DFT results

SevenNet-0 (machine-learned potential) predicts that HfZrMoRh (space group #99) has a Voigt–Reuss–Hill shear modulus of 25.12 GPa, a Hill Young's modulus EH of 71.85 GPa, an elastic constant C11 of 215.9 GPa, an elastic constant C12 of 157.5 GPa, an elastic constant C13 of 153.8 GPa and an elastic constant C33 of 188.2 GPa. HSE06+SOC gives electrons as charge carriers in BaSn3O4 (space group #190) a peak relaxation-time-normalized power factor at 300 K with S at least 100 μV K⁻¹ in absolute value of 11 ×10¹⁰ W/(m K² s). GGA-PBEsol gives Pd2Ni (space group #139) (+2% uniaxial deformation along [001]) a cell volume per atom of 13.3 Å3/atom. r2SCAN+U gives a chemically disordered alloy of Ni2Si0.75Ge0.25O4 (space group #227) a ⟨dNN(Si–O)⟩ of 1.66 Å and a ⟨dNN(Ge–O)⟩ of 1.77 Å.